PBEsol run on BaSrF2Br2 (R-3m) finished: cell volume (hexagonal axes, 18 atoms) = 503.5 Å³, volume per atom = 27.97 Å³
PET-MAD-S 1.6 (machine-learned potential) run on Si5Ge3C2 (Cm) finished: cell volume = 328.1 Å³, number of atoms in the cell = 20